Calculated properties

Formula  Symmetry  Theory  Largest on-site spin moment (sphere-integrated) [μB]
Ba3Bi2MnO9  P-3m1  r²SCAN+U  3.26